First-principles data

Bi2In2Se5 (#164) (temperature: 300) was studied in Boltzmann equation in r2SCAN+rVV10, where its average κ_lat (r2SCAN+vdW, 300 K) equals 3.05 W/m-K, its smallest principal value of the lattice thermal conductivity tensor at room temperature from the Boltzmann transport equation with r²SCAN equals 0.48 W/m-K, its κph anisotropy ratio (max/min, 300 K, r2SCAN-BTE) equals 8.92, its mean fractional phonon linewidth at room temperature from r²SCAN Boltzmann transport calculations equals 2.26 % and its r2SCAN BTE coherent share of κ_lat at room temperature equals 3.40 %.
CrRhAsO6 (P-31c) was studied in r2SCAN+U, where its volume equals 9.6 Å3/atom.
LaMgGa4 (P6/mmm) was studied in DFT (r2SCAN), where its Vzz(La) equals -2.36 ×10²¹ V/m², its EFG asymmetry parameter η at the La site equals 0.00, its magnitude of CQ(La) equals 11.8 MHz, its highest-frequency La NQR line equals 2.52 MHz, its Vzz(Mg) equals -0.47 ×10²¹ V/m² and its EFG asymmetry parameter η at the Mg site equals 0.00.
Within r2SCAN+rVV10, BaCaBiI (#166) is found to have an E_f of -1.46 eV/atom.